According to DFT (LDA), the Pd-Ni compound Pd₂Ni [I4/mmm, No. 139] has a net magnetic moment of 1.51 μB/formula unit.

At the optB86b-vdW level, indium zirconium iodide (In₂ZrI₆) [I4/m, No. 87] shows a total spin moment of 0.00 μB/formula unit.

At the hybrid DFT (HSE06) level, Mg2Cr3O8 [P63mc] (remark: the magnetic order is undecided) shows a magnetic moment of 6.00 μB per formula unit.

At the DFT (r2SCAN) level, CsCdAlSe3 [C2221] shows a total magnetic moment of 0.00 μB/formula unit.

According to DFT (r2SCAN), the Ti-Pd-Zn compound TiPd₂Zn [I4/mmm, No. 139] has a total spin moment of 0.00 μB per formula unit.

At the DFT (r2SCAN) level, Ti4PdSb [I422] shows a net magnetic moment of 0.00 μB per formula unit.

At the DFT (r2SCAN) level, TlScBr₂F₂ [P4/mmm, No. 123] shows a total magnetic moment of 0.00 μB per formula unit.

According to DFT (r2SCAN), KMg₃AlSi₃O₁₀(OH)₂ [P1, No. 1] has a magnetic moment per formula unit of 0.00 μB.

According to hybrid DFT (HSE06), GaGeTe [R3̄m, No. 166] has a total magnetic moment of 0.00 μB per formula unit.

At the DFT (r2SCAN) level, the V-Mo-Al compound V₄Mo₃Al [P4/mmm, No. 123] shows a magnetic moment of 0.00 μB per formula unit.

At the DFT (r2SCAN) level, the Sc-Au-Bi compound ScAu₂Bi [P4/mmm, No. 123] shows a total magnetic moment of 0.00 μB per formula unit.

At the DFT (r2SCAN) level, ScNb2Mn3 [P4/mmm] shows a net moment of 6.56 μB/formula unit.

According to WC, Pu2Pt2In [P4/mbm] (remark: not the ground state) has a total spin moment of 10.36 μB/formula unit.

According to DFT (r2SCAN), Sc2GeS [R-3m] has a magnetic moment per formula unit of 0.00 μB.

At the r²SCAN+U level, copper nickel oxide (Cu₂NiO₃) [P2/c, No. 13] shows a total magnetic moment of 0.00 μB per formula unit.

According to r²SCANh, pyrochlore La₂Ir₂O₇ (remark: the magnetic order is undecided) has a magnetic moment per formula unit of 0.00 μB.

According to r²SCAN+rVV10, HgAsP [R3m] has a net moment per formula unit of 0.00 μB.

At the DFT (r2SCAN) level, LuZr2As3 [R-3m] shows a magnetic moment of 0.00 μB per formula unit.

At the DFT (r2SCAN) level, the Zr-Mo compound ZrMo₇ [Im3̄m, No. 229] shows a total spin moment of 0.00 μB/formula unit.

At the DFT (r2SCAN) level, the Y-Mn-In compound YMn₄In [F4̄3m, No. 216] shows a magnetic moment of 0.00 μB/formula unit.

According to DFT (r2SCAN), barium tin sulfide (Ba₄SnS₅) [R3̄m, No. 166] has a net magnetisation of 0.00 μB per formula unit.

At the DFT (r2SCAN) level, Zr4Ge5As [Cmcm] shows a magnetic moment of 0.00 μB/formula unit.

According to DFT-PBEsol, the Mg-Pt-In compound Mg₅Pt₆In [P4/mmm, No. 123] has a total magnetic moment per formula unit of 0.00 μ_B.

According to r²SCAN+U, CuCo₂(PO₄)₂ [P2₁/c, No. 14] has a magnetic moment of 0.00 μB/formula unit.